cubic CrN / revPBE (remark: not the ground state) / magnetic moment 2.63 μB/formula unit